Calculated properties

Calculations on cubic Ni$_7$As (Fm$\bar{3}$m, cubic) with r²SCAN yield a net moment of 3.91 μB per formula unit. Calculations on Y2Zr5N8 (C2/m) with r²SCAN yield a net magnetic moment of 0.00 μB per formula unit. With r²SCAN, we obtain for rhombohedral NaAl(CO$_3$)$_2$ (R$\bar{3}$, rhombohedral) a total magnetic moment of 0.00 μB per formula unit. With r²SCAN+rVV10, we obtain for rhombohedral Cs$_2$HgS (R3m, rhombohedral) a magnetic moment of 0.00 μB per formula unit. Calculations on orthorhombic Ti$_2$Se (Pnnm, orthorhombic) with r²SCAN yield a magnetic moment of 0.00 μB/formula unit. Calculations on Ta4Co7Ni (C2/m) with revPBE (remark: another spin order may be lower) yield a total magnetic moment per formula unit of 2.19 μB. With HSE06, we obtain for tetragonal KCuO (I4/mmm, tetragonal) a magnetic moment per formula unit of 0.00 μB. Calculations on monoclinic Ac$_2$Fe$_2$Ge$_2$N (C2/m, monoclinic) with r²SCAN yield a magnetic moment of 0.00 μB per formula unit.